Hg6MgSSeTe6Zn in R3m, No. 160 by PET-OMat-S+D3(BJ) (machine-learned potential) => cell volume V (hexagonal axes) 1524 Å³, number of formula units Z 3
Al2Ca5 in R-3m, No. 166 by r²SCAN => cell volume V (hexagonal axes) 675.6 Å³, number of formula units Z 3
CeO in R3m, No. 160 by MACE-MPA-0 (machine-learned potential) (remark: not the ground state; doubtful) => cell volume V (hexagonal axes, 12 atoms) 239.9 Å³
In2Si in I4/mcm, No. 140 by SevenNet-l3i5 (machine-learned potential) (remark: doubtful: it relaxed to a cell whose proportions differ from the given one's by over 8%) => cell volume V (Z = 4) 287.3 Å³
Al4Ir2NiPt in P4mm, No. 99 by MACE-MPA-0 (machine-learned potential) => cell volume V (Z = 1) 107.8 Å³
AuMg4Pd5 in P4/mmm, No. 123 by GGA-PBEsol => cell volume V 155.8 Å³, number of atoms in the cell 10
ordered Ba0.5Sr0.5CuO2 in P-1, No. 2 by GGA-PBEsol => cell volume V (16 atoms) 242.1 Å³
cubic CsHgCl3 in Pm-3m by GGA-PBEsol => cell volume V (Z = 1) 146.9 Å³, volume per atom 29.38 Å³
SiV in Fm-3m, No. 225 by OFR2 => cell volume V 114.6 Å³, number of atoms in the cell 8
As2Be2BiGe2P in C2, No. 5 by HSE => cell volume V (Z = 2) 333.0 Å³
AuInPtSr in R3m, No. 160 by GGA-PBEsol => cell volume V (hexagonal axes) 287.6 Å³, number of atoms in the cell 12, volume per atom 23.97 Å³
F8Li2Ni3 in C2/m, No. 12 by r²SCAN => cell volume V 288.1 Å³, number of formula units Z 2
HfSe3Zr in R-3, No. 148 by PET-MAD-S 1.6 (machine-learned potential) => cell volume V (hexagonal axes) 706.6 Å³, number of formula units Z 6, volume per atom 23.55 Å³
PdPtSi2 in Pmn2_1, No. 31 by GGA-PBE => cell volume V (Z = 2) 121.7 Å³
In6P2AsSb3 in Pmm2 by PBE+D4 => cell volume V 370.0 Å³, number of atoms in the cell 12
In5Zn in Cmmm, No. 65 by r²SCAN => cell volume V (Z = 2) 293.4 Å³, volume per atom 24.45 Å³